{"formula": "KScPuBr6", "sg": "P-31c", "xc": "r²SCAN+U", "cell volume (Z = 2) [Å³]": 655.2}
{"formula": "AlBe₄Cu", "sg": "No. 166", "xc": "r²SCAN", "cell volume (hexagonal axes) [Å³]": 340.9, "number of formula units Z": 6}
{"formula": "CuS₄V₂", "sg": "No. 227", "xc": "MS2", "cell volume (Z = 8) [Å³]": 963.8, "volume per atom [Å³]": 17.21}
{"formula": "ZrNbSi", "sg": "P-62m", "xc": "r²SCAN", "cell volume (Z = 3) [Å³]": 162.7}
{"formula": "N₂NbTiZr", "sg": "No. 160", "xc": "GGA-PBEsol", "cell volume (hexagonal axes, 15 atoms) [Å³]": 186.1}
{"formula": "LiCuFe2Te2S2", "sg": "P2221", "xc": "r²SCAN", "cell volume [Å³]": 361.9, "number of atoms in the cell": 16, "volume per atom [Å³]": 22.62}
{"formula": "D022 Ni₃V", "sg": "No. 139", "xc": "r²SCAN", "cell volume [Å³]": 86.80, "number of atoms in the cell": 8}
{"formula": "AuBi₄Pd", "sg": "No. 14", "xc": "PET-OMat-S (machine-learned potential)", "cell volume (Z = 2) [Å³]": 331.9, "volume per atom [Å³]": 27.66}
{"formula": "ordered Cd₀.₆Zn₀.₄S₀.₂Te₀.₈", "sg": "No. 44", "xc": "GGA-PBEsol", "cell volume (20 atoms) [Å³]": 591.9}
{"formula": "Al₂GaP₃", "sg": "No. 8", "xc": "GFN1-xTB (tight binding)", "cell volume (24 atoms) [Å³]": 522.1}
{"formula": "delafossite CuAlO2", "sg": "R-3m", "xc": "PET-OMat-S (machine-learned potential)", "cell volume (hexagonal axes, 12 atoms) [Å³]": 122.4}
{"formula": "CoNi₄Si₅", "sg": "No. 65", "xc": "GGA-PBEsol", "cell volume (Z = 2) [Å³]": 217.1}